Calculated properties

## SiAl2 (I4/mmm)
DFT-PBEsol results
unit-cell volume: 92.46 Å³
number of atoms in the cell: 6

## Nb3Ni4 (No. 139)
DFT-r2SCAN results
unit-cell volume: 192.8 Å³
number of formula units Z: 2

## orthorhombic lanthanum scandate
DFT-PBE results
unit-cell volume: 271.0 Å³
number of formula units Z: 4

## Li3Nb4VO12 (No. 1)
DFT-r2SCAN results
unit-cell volume (20 atoms): 213.6 Å³
volume per atom: 10.68 Å³

## platinum (Pt) (No. 225)
revPBE results
unit-cell volume (4 atoms): 63.19 Å³
volume per atom: 15.80 Å³

## TaNb3Pd8 (No. 12)
DFT-r2SCAN results
unit-cell volume (24 atoms): 373.5 Å³

## MnFePtNi9 (No. 38)
DFT-PBEsol results
unit-cell volume (Z = 2): 265.4 Å³

## Ni5Zn2As (I4/mmm)
DFT-r2SCAN results
unit-cell volume (Z = 2): 182.3 Å³

## CaLaCoPtO6 (No. 7)
DFT-r2SCAN results
unit-cell volume (Z = 2): 230.0 Å³

## NaLiSbNbO6 (No. 146)
DFT-r2SCAN results
unit-cell volume (hexagonal axes, 30 atoms): 333.8 Å³

## Ta3Hf4TiSi8 (No. 25)
PET-OMat-S (machine-learned potential) results
unit-cell volume (16 atoms): 269.4 Å³
volume per atom: 16.84 Å³

## Al6C3N2 (No. 166)
DFT-HSE06 results
unit-cell volume (hexagonal axes, Z = 3): 368.6 Å³

## LiInTe2 (Fd-3m)
DFT-PBEsol results
unit-cell volume (64 atoms): 1675 Å³
volume per atom: 26.17 Å³

## TiSnO4 (Cmmm)
PET-MAD-S 1.6+D3(BJ) (machine-learned potential) results
unit-cell volume: 134.2 Å³
number of formula units Z: 2

## Co2PI (No. 166)
DFT-PBEsol results
unit-cell volume (hexagonal axes): 180.5 Å³
number of formula units Z: 3

## rock-salt HfC (Fm-3m)
DFT-PBEsol results
unit-cell volume (8 atoms): 97.66 Å³

## γ-tellurium dioxide (No. 19)
DFT-PBE results
unit-cell volume: 201.8 Å³
number of formula units Z: 4

## full-Heusler LiPd2Ge
PW91 results
unit-cell volume (16 atoms): 227.8 Å³
volume per atom: 14.24 Å³

## Ga3Sb2As (No. 119)
DFT (LDA) results
unit-cell volume (12 atoms): 310.8 Å³

## 12R-Ba4Mn3NbO12
DFT-r2SCAN results
unit-cell volume (hexagonal axes, 60 atoms): 798.0 Å³

## TaIr2In (Fm-3m)
OFR2 results
unit-cell volume: 262.5 Å³
number of atoms in the cell: 16

## BaCdBiH (No. 156)
DFT (LDA) results
unit-cell volume (4 atoms): 100.1 Å³

## MnFe3 (No. 65)
DFT-PBEsol results
unit-cell volume: 86.40 Å³
number of formula units Z: 2
volume per atom: 10.80 Å³

## Cu2CdO4 (No. 141)
DFT-PBEsol results
unit-cell volume (Z = 4): 341.5 Å³